formula  symmetry  method  result
Mn3Zn5  Cmmm  r²SCAN+rVV10  volume of the conventional unit cell (16 atoms) 221.8 Å³; volume per atom 13.86 Å³
orthorhombic RuTeSe  Pbca  r2SCAN  volume of the conventional unit cell (Z = 8) 488.2 Å³
cubic TiNbF6  Fm-3m  SevenNet-l3i5 (machine-learned potential)  volume of the conventional unit cell 536.9 Å³; number of atoms in the cell 32
zinc-blende magnesium selenide  -  PBEsol  volume of the conventional unit cell (8 atoms) 209.2 Å³
cubic Ag2AuIn  Fm-3m  PBE  volume of the conventional unit cell 305.0 Å³; number of atoms in the cell 16
trigonal AuInSn  P3m1  PBE  volume of the conventional unit cell (Z = 1) 74.98 Å³
trigonal Pd3InCu2  P-3m1  MACE-MPA-0 (machine-learned potential)  volume of the conventional unit cell (6 atoms) 93.75 Å³
tetragonal ordered BaIn2.5Al1.5  P-4m2  PBEsol  volume of the conventional unit cell 266.2 Å³; number of atoms in the cell 10